{"compound": "cubic GeTe(111) on top of WS₂(0001)", "method": "r2SCAN+rVV10 with HSE06 band edges", "band offset VBM(film) − VBM(substrate) [eV]": 1.04, "band offset CBM(film) − CBM(substrate) [eV]": -0.18}
{"compound": "KPrO₂(101̄4) on top of Lu₂WO₆(001)", "method": "r2SCAN+rVV10 with HSE06 band edges", "remark": "4f levels left out", "band offset VBM(film) − VBM(substrate) [eV]": 0.67, "band offset CBM(film) − CBM(substrate) [eV]": 0.95}
{"compound": "F-43m InP(111)B on Pnma SrCaGe(001)", "method": "r2SCAN+rVV10 with HSE06 band edges", "band offset VBM(film) − VBM(substrate) [eV]": -1.09, "band offset CBM(film) − CBM(substrate) [eV]": -0.56}
{"compound": "AgGaS₂(101) on top of tetragonal BaTiO₃(100)", "method": "r2SCAN+rVV10 with HSE06 band edges", "band offset VBM(film) − VBM(substrate) [eV]": 2.45, "band offset CBM(film) − CBM(substrate) [eV]": 1.43}
{"compound": "AgLaOS(001) on top of Ga₂AsP(100) [zincblende (110)]", "method": "r2SCAN+rVV10 with HSE06 band edges", "band offset VBM(film) − VBM(substrate) [eV]": -0.26, "band offset CBM(film) − CBM(substrate) [eV]": 0.37}
{"compound": "BaSb₂O₆(101̄2) on top of NaCl(100)", "method": "r2SCAN+rVV10 with HSE06 band edges", "band offset VBM(film) − VBM(substrate) [eV]": -0.423, "band offset CBM(film) − CBM(substrate) [eV]": -2.24}
{"compound": "AlAs(110) on top of ZnGeAs₂(110)", "method": "r2SCAN+rVV10 with HSE06 band edges", "remark": "not checked against measurements", "band offset VBM(film) − VBM(substrate) [eV]": -0.68, "band offset CBM(film) − CBM(substrate) [eV]": 0.28}
{"compound": "CaCd₂P₂(0001) on top of Ag₅SbS₄(110)", "method": "r2SCAN+rVV10 with HSE06 band edges", "band offset VBM(film) − VBM(substrate) [eV]": 1.29, "band offset CBM(film) − CBM(substrate) [eV]": 1.43}
{"compound": "Bi₂Te₃(0001) on top of As₂S₃(010)", "method": "r2SCAN+rVV10 with HSE06 band edges", "band offset VBM(film) − VBM(substrate) [eV]": 0.826, "band offset CBM(film) − CBM(substrate) [eV]": -1.62}
{"compound": "CuInS₂(110) on top of AlP(110)", "method": "r2SCAN+rVV10 with HSE06 band edges", "band offset VBM(film) − VBM(substrate) [eV]": 0.37}
{"compound": "Bi₂Se₃O₁₀(110) on top of Bi₂O₂Se(103)", "method": "r2SCAN+rVV10 with HSE06 band edges", "band offset VBM(film) − VBM(substrate) [eV]": -1.72}
{"compound": "KMgF₃(100) on top of LiBr(100)", "method": "r2SCAN+rVV10 with HSE06 band edges", "band offset VBM(film) − VBM(substrate) [eV]": -2.36, "band offset CBM(film) − CBM(substrate) [eV]": 1.31}